r2SCAN predicts that Mn8Si2B3 in No. 59 (remark: the magnetic order is undecided) has a net magnetic moment of 0.00 μB per formula unit.
r2SCAN gives VBi2CrO6 in No. 15 (remark: another spin order may be lower) a net magnetic moment per f.u. of 5.0 μ_B.
r2SCAN+U predicts that Ta2VO6 in P42/mnm has a magnetic moment of 0.00 μB/formula unit.
r2SCAN+rVV10 gives SnF3 in P21/m a total magnetic moment of 0.00 μB/formula unit.